First-principles data

vacancy-ordered double perovskite cesium hexaiodotellurate by CHGNet 0.3.0 (machine-learned potential) → volume per atom 48 A^3/atom
Ca2AgGa3 [Fmmm] by r2SCAN → ρλ product along the least favorable axis 23.2 ×10⁻¹⁶ Ω m²
CaLa2Cu4Si4 [Immm] by r2SCAN → elastic stiffness constant C11 168 GPa, elastic stiffness constant C12 51.7 GPa, elastic stiffness constant C13 64.6 GPa, elastic stiffness constant C22 135 GPa, elastic stiffness constant C23 64.7 GPa, elastic stiffness constant C33 170 GPa
MgLaYAl [F-43m] by r2SCAN → electron-phonon mass enhancement parameter λ 0.298, conduction-electron mean free path at 300 K 4.441 nm
C21H12OSe2 [P2/c] by rVV10 → orientationally averaged effective hole mass (harmonic average) 1.254 m_0, Hill shear modulus 5.43 GPa, E_VRH 14.42 GPa, polycrystalline Poisson's ratio ν (Hill average) 0.328
Mg3ZnSe4 [P-43m], temperature: 900, bands: hse06, doping: 19 by Boltzmann transport at a constant relaxation time (r2SCAN's bands fitted to HSE06's, with spin-orbit coupling) → thermoelectric power from the band structure alone for 10¹⁹ electrons/cm³ at 900 K -236 μV K⁻¹, electron inertial (conductivity) effective mass at 900 K for n = 10¹⁹ cm⁻³ 0.22 m_0, Fermi surface complexity factor at an electron concentration of 10¹⁹ cm⁻³ and 900 K 0.9, (S²σ)_max for electron doping (CRTA, τ = 10 fs, T = 900 K) 8.7 μW/(cm K²), n-type PF_max (best axis, 900 K, τ = 10 fs) 8.7 μW/(cm K²), thermoelectric power factor (PF) anisotropy ratio, best/worst axis, with electron doping optimized for the best axis (T = 900 K) 1.0
NaBa3OsO6 [R-3c] by r2SCAN → critical temperature for antiferromagnetic order 63 K, magnetic transition temperature (MFA) 88 K, Curie-Weiss temperature θ_CW -90 K, spin-wave bandwidth 15 meV, speed of the fastest magnons 11 km/s, slowest spin-wave velocity v_sw 6.5 km/s
titanite-type CaSi2O5, (110) slab, terminated by O over CaSi by r2SCAN → E_surf 1.1 J m-2
Er5Ni3Al3Ge4 [Pmmn] by r2SCAN → interband contribution to ε_2 at 0.5 eV 48, interband contribution to ε_2 at 0.75 eV 32, interband contribution to ε_2 at 1 eV 25, interband contribution to ε_2 at 1.25 eV 22, interband contribution to ε_2 at 1.5 eV 24, interband contribution to ε_2 at 2 eV 21
Pd13Te3 [Fd-3m] by r2SCAN → mean Bader effective charge Q_B of Pd -0.11 e, mean Bader effective charge Q_B of Te 0.46 e
Bi2Ta6O19 [P63/mcm] by r2SCAN → N(E_F) 0.011 per eV per atom
Rb2CdSiS4 [Fddd] by r2SCAN+rVV10 → first-neighbor distance r(Si–S) 2.15 Å, first-neighbor distance r(Cd–S) 2.51 Å, first-neighbor distance r(Rb–S) 3.44 Å